DFT results

r2SCAN run on NiSb2 (Pnnm), (100) surface, ending in half a plane of Ni over Sb finished: isotropic surface stress f (tensile positive) = 0.9 N/m
r2SCAN run on Cu2Rh (P-3m1), (10-10) face, terminated by half a layer of Rh, with Cu beneath finished: isotropic surface stress f (tensile positive) = 1.2 N/m
r2SCAN run on Sr2GdO4 (Pbam), (101) surface, ending in O over O finished: isotropic surface stress f (tensile positive) = 0.2 N/m
r2SCAN+rVV10 run on BiAu2Sr2 (Cmmm), (110) face, Sr-terminated, with Au beneath finished: isotropic surface stress f (tensile positive) = 0.4 N/m